crystal, space group, functional, result
Cs2Cu2TiS4, P42/mcm, HSEsol, cell volume V (Z = 2) 432.2 Å³
Cu2NiSn, P21/m, DFT (PBEsol), conventional cell volume 106.2 Å³; number of formula units Z 2
In7Bi, P-6m2, PET-MAD-S 1.6 (machine-learned potential), volume of the conventional unit cell 216.8 Å³; number of formula units Z 1; volume per atom 27.10 Å³
PbSnSSe, C2/m, PET-OMat-S (machine-learned potential), volume of the conventional unit cell 438.7 Å³; number of formula units Z 4
InBiSb2S3Te3, Pm, r2SCAN+D3(BJ), conventional cell volume (10 atoms) 287.6 Å³
Cd2Mg3Zn5Te10, Pm, PET-OMat-S (machine-learned potential), cell volume (20 atoms) 647.3 Å³
CdHg4S2Se3, Imm2, Stillinger-Weber (force field), volume of the conventional unit cell 535.9 Å³; number of formula units Z 2; volume per atom 26.80 Å³
SrHfPd2, P4/mmm, r2SCAN meta-GGA, conventional cell volume 86.76 Å³; number of formula units Z 1; volume per atom 21.69 Å³
LiAl2NbO6, R3, r2SCAN meta-GGA, "volume of the conventional unit cell (hexagonal axes, Z = 3) 284.7 Å³"
BaMg5O6, C2/m, r2SCAN meta-GGA, unit-cell volume (24 atoms) 275.3 Å³
CsMn(OH)4, P-1, r2SCAN+rVV10, unit cell volume (10 atoms) 112.8 Å³
RuSn3Pb5, Amm2, rev-vdW-DF2, unit cell volume (Z = 2) 524.2 Å³
BiGeTaO6, P312, r2SCAN+rVV10, cell volume V (Z = 1) 113.4 Å³; volume per atom 12.60 Å³
TiPd, P4/mmm, r2SCAN meta-GGA, unit cell volume 31.23 Å³; number of atoms in the cell 2; volume per atom 15.61 Å³
TiCuAl4, P3m1, DFT (PBEsol), unit cell volume 92.10 Å³; number of atoms in the cell 6
hexagonal diamond Si, P63/mmc, DFT (PBE), cell volume 81.73 Å³; number of atoms in the cell 4; volume per atom 20.43 Å³